At the r²SCAN+rVV10 level, CsKZrCl6 in P-31c shows a distance between the nearest zirconium and chlorine atoms of 2.48 angstrom, a distance between the nearest potassium and chlorine atoms of 3.11 angstrom and a distance between the nearest cesium and chlorine atoms of 3.41 angstrom.
At the r²SCAN+rVV10 level, C18H20CuN2O4 in P-1 shows a Js of 0.030 T.